[r2SCAN] Sc2Co (C2/m): N(EF) = 0.60 per eV per atom
[HSE06] K3LaU2S6 (C2/m): theoretical smallest direct gap = 0.83 eV